DFT results

| crystal | symmetry | case | method | result |
|---|---|---|---|---|
| GaF2 | C2/c | electrons | r2SCAN + SOC | Seebeck coefficient at 300 K and a carrier concentration of 1e+18 cm⁻³ -422 μV K⁻¹; Seebeck coefficient at 300 K and a carrier concentration of 1e+19 cm⁻³ -230 μV K⁻¹; Seebeck coefficient at 300 K and a carrier concentration of 1e+20 cm⁻³ -78 μV K⁻¹ |
| In4As2PSb | I-4 | - | DFT-PBEsol | C44 33.82 GPa; Poisson's ratio (Hill) 0.296; empirical Vickers hardness estimate 3.870 GPa; vL (polycrystal) 4.021 km s⁻¹; polycrystalline transverse sound velocity 2.166 km s⁻¹; elastic-constant Debye temperature TD 234.5 K |